Calculated properties

| Formula | Symmetry | Functional | Vibrational entropy at 50 K [J/(mol K)] | Vibrational entropy at 100 K [J/(mol K)] | Vibrational entropy at 200 K [J/(mol K)] | Vibrational entropy at 298 K [J/(mol K)] | Vibrational entropy at 600 K [J/(mol K)] | Vibrational entropy at 1000 K [J/(mol K)] |
|---|---|---|---|---|---|---|---|---|
| YP3O9 | C222_1, #20 | r²SCAN | 16 | 55 | 136 | 208 | 377 | 524 |